* double perovskite Ba2YSbO6 (space group Fm-3m, no. 225): DFT-PBE magnetic moment per formula unit 0.00 μB
* CaBi2TeSe3 (space group R-3m, no. 166): DFT-r2SCAN magnetic moment per formula unit 0.00 μB
* AuBe5-type ZrNi5 (space group F-43m): DFT-PBE magnetic moment per formula unit 0.59 μB
* NaMgFeF6 (space group P321, no. 150): r²SCAN+U magnetic moment per formula unit 5.00 μB
* Ti15TaS32 (space group R-3m, no. 166): r²SCANh magnetic moment per formula unit 0.00 μB
* Ti2CO (space group P4/mmm): DFT-r2SCAN magnetic moment per formula unit 0.00 μB
* Cr2WCo5 (space group Cmmm): DFT-PBEsol magnetic moment per formula unit 0.32 μB
* ThNF (space group P4/nmm): DFT-r2SCAN magnetic moment per formula unit 0.00 μB
* V6ZnAu (space group Pm-3, no. 200): DFT-HSE06 (remark: another spin order may be lower) magnetic moment per formula unit 5.20 μB
* Tc5Si3 (space group I4/mcm, no. 140): DFT-r2SCAN magnetic moment per formula unit 0.00 μB
* Hf3Ti2SnB8 (space group P3m1, no. 156): DFT-PBEsol magnetic moment per formula unit 0.00 μB
* ZrSnCl2 (space group P-3m1): r²SCAN+rVV10 magnetic moment per formula unit 0.00 μB
* MgLa2MnO6 (space group R-3, no. 148): r²SCAN+rVV10 (remark: other calculations of this phase find no net moment) magnetic moment per formula unit 3.0 μB
* TlAlSi2As4 (space group Ima2, no. 46): r²SCAN+rVV10 magnetic moment per formula unit 0.00 μB
* ErCuO3 (space group R-3c, no. 167): M06-SX (remark: not the ground state) magnetic moment per formula unit 3.04 μB
* LiGaNb2O4 (space group P63/mmc): DFT-r2SCAN magnetic moment per formula unit 0.00 μB
* BaSi6ON8 (space group Imm2): DFT-r2SCAN magnetic moment per formula unit 0.00 μB
* alpha-LiGaO2: PBE0 magnetic moment per formula unit 0.00 μB
* MoVSe4 (space group Pc, no. 7): SCAN (remark: another spin order may be lower) magnetic moment per formula unit 1.66 μB
* LiMgPdH6 (space group F-43m): DFT-PBE magnetic moment per formula unit 0.00 μB
* Li8SnAs (space group P-3m1, no. 164): DFT-PBE magnetic moment per formula unit 0.00 μB
* CdZn2Te3 (space group Imm2): DFT-r2SCAN magnetic moment per formula unit 0.00 μB
* Gd2MnCoPb2 (space group P-4m2, no. 115): DFT-r2SCAN (remark: another spin order may be lower) magnetic moment per formula unit 20.06 μB
* K3LiMo6Se8 (space group P-1): r²SCANh magnetic moment per formula unit 0.00 μB